Calculated properties

formula	space group	functional	result
Mn5Fe	Amm2, no. 38	r2SCAN meta-GGA	unit-cell volume (12 atoms) 123.8 Å³
KBaCo2O4	I-4, no. 82	HSE06 hybrid DFT	unit-cell volume (Z = 2) 243.5 Å³
Ac2NiMnO6	Fm-3m, no. 225	PBE+U	unit-cell volume 497.6 Å³; number of formula units Z 4
AlNbCo6	P4/mmm	DFT-LDA	unit-cell volume 86.50 Å³; number of formula units Z 1
orthorhombic perovskite neodymium gallate	-	r2SCANh	unit-cell volume 229.6 Å³; number of formula units Z 4
Hg3AsS4Br	P63mc, no. 186	DFT (PBEsol)	unit-cell volume 445.3 Å³; number of formula units Z 2
Li2TlAlSe4	I-4, no. 82	r2SCAN meta-GGA	unit-cell volume 403.5 Å³; number of formula units Z 2
Hf3Cu	P4/mmm, no. 123	r2SCAN meta-GGA	unit-cell volume (Z = 1) 77.75 Å³; volume per atom 19.44 Å³
H4GeNCl3	R3	DFT-LDA	unit-cell volume (hexagonal axes) 425.6 Å³; number of formula units Z 3
W2Mo3S3Se7	Cm	r2SCAN+D3(BJ)	unit-cell volume (30 atoms) 592.7 Å³
W3Zn2CdGa6	Fmmm, no. 69	HSE12	unit-cell volume 727.6 Å³; number of atoms in the cell 48
Ge2SiC	P-6m2, no. 187	rev-vdW-DF2	unit-cell volume (4 atoms) 82.36 Å³; volume per atom 20.59 Å³